With r2SCAN+rVV10, we obtain for Hg₂IBr (I4mm, no. 107) an energy offset between the first and second valence bands of 0.51 eV. Calculations on Ca at the Mg position (Ca_Mg) in MgZn₂O₃ (C222₁, no. 20) (1 out of 8) with r2SCAN meta-GGA yield a substitution energy of -0.04 eV.